{"compound": "Fe₃RhSb₈", "space_group": "P2/m", "method": "r2SCAN", "mean atomic volume [Å3/atom]": 21.4}